According to r2SCAN with HSE06 band edges, a germanium-on-nitrogen antisite defect in α-Ge$_{3}$N$_{4}$ (Wyckoff position 6c at (0.0, 0.68, 0.04), chemical potentials set by the host's decomposition phases) (remark: further charges may be stable) has a formation energy with Fermi level at valence band top (charge +1) of 2.52 eV, a formation energy with Fermi level at valence band top (charge 0) of 5.14 eV and a formation energy with Fermi level at valence band top (charge -1) of 6.75 eV.
According to r2SCAN with HSE06 band edges, a substitutional sulfur impurity at the fluorine site in orthorhombic Ba$_{2}$Y(CO$_{3}$)$_{2}$F$_{3}$ (Pbcn, orthorhombic) (Wyckoff position 8d at (0.09, 0.15, 0.58), chemical potential limit that minimizes the defect formation energy) (remark: further charges may be stable) has a formation energy with Fermi level at valence band top (charge 0) of 2.41 eV and a formation energy with Fermi level at valence band top (charge -1) of 5.15 eV.
At the r2SCAN with HSE06 band edges level, Te on Sb's site in LaZnSbO (P4/nmm) (in the growth that favours it most) shows a formation energy with Fermi level at valence band top (charge +1) of 0.39 eV and a formation energy with Fermi level at valence band top (charge 0) of 0.96 eV.
According to r2SCAN with HSE06 band edges, C on As's site in CuAl3As2Se2 (P-4m2) (in the growth that favours it most) has a formation energy with Fermi level at valence band top (charge 0) of 2.04 eV and a formation energy with Fermi level at valence band top (charge -1) of 2.18 eV.